Simulation summary

Crystal & Space group & System & Functional & Remark & Result \\
\hline
(100) SrBe$_{2}$N$_{2}$ surface & I4/mcm & 11.2 Å thick & r²SCAN & - & surface ionization energy 4.86 eV \\
Mg2HfZn6 & Immm & - & r²SCAN & - & resistivity times mean free path along worst axis 17.5 ×10⁻¹⁶ Ω m² \\
La2Au2Sn & P4/mbm & - & r²SCAN & metallic, and in good metals electrons carry most of the heat & bulk over shear modulus 2.95; longitudinal sound speed 3.31 km/s; transverse sound speed 1.60 km/s; mean sound speed 1.80 km/s; Debye temperature 179 K; minimum lattice thermal conductivity 0.41 W/(m K) \\
Cs$_{2}$LiScCl$_{6}$ & R$\bar{3}$m & - & r2SCAN+rVV10 & - & electrons per atom (filled shells, Cs 5p) 6.0; band centre from the valence band top (filled shells, Cs 5p) -5.75 eV; electrons per atom (filled shells, Sc 3d) 1.5; electrons per atom (filled shells, Cl 3p) 5.6; band centre from the valence band top (filled shells, Cl 3p) -1.24 eV \\
LaScS2 & R-3m & - & r²SCAN & - & calculated band gap 0.00 eV \\
Hf$_{4}$FeNi & I422 & - & r²SCAN & metallic, and in good metals electrons carry most of the heat & bulk over shear modulus 4.39; longitudinal sound speed 3.59 km/s; transverse sound speed 1.50 km/s; mean sound speed 1.70 km/s; Debye temperature 193 K; minimum lattice thermal conductivity 0.53 W/(m K) \\
Mg4PdIn3 & P4/mmm & - & r²SCAN & - & plasma frequency 7.47 eV; rms Fermi velocity 11.3 ×10⁵ m/s; resistivity times mean free path 10.8 ×10⁻¹⁶ Ω m²; lowest plasma frequency 6.42 eV; highest plasma frequency 7.95 eV; resistivity times mean free path along best axis 9.84 ×10⁻¹⁶ Ω m² \\
PuH$_{2}$Cl$_{8}$ & P$\bar{1}$ & - & HSE06 & - & calculated band gap 1.43 eV \\